First-principles data

Task: estimate the MACE-MPA-0 (machine-learned potential) result for rhombohedral GdEuO2 in R3m, No. 160.
Answer: cell volume (hexagonal axes, 12 atoms) 243.5 Å³

Q: What does r2SCAN+rVV10 give for tetragonal MnAg2SnTe4 in I-42m, No. 121?
A: The cell volume is 517.7 Å³ and the number of formula units Z is 2.

Q: What does rev-vdW-DF2 give for trigonal Cd3Mg3S5Te in P3m1, No. 156?
A: The cell volume is 306.3 Å³ and the number of atoms in the cell is 12.

Q: What does r2SCAN give for orthorhombic RbAg2H3 in Immm, No. 71?
A: The cell volume is 182.6 Å³ and the number of formula units Z is 2.